Simulation summary

At the r²SCAN+U level, Li4MnW3O12 (P2) shows an energy above the ground-state hull of 60 meV/atom and a crystal density of 6.21 g/cm³. According to optB88-vdW, NbGe2 (Pnma) (remark: doubtful: it includes the strain energy of another functional's geometry) has an E_form of -0.12 eV atom⁻¹. In the lab, NbGe2 (P6222) shows a formation enthalpy of -20.8 kcal/mol (298 K).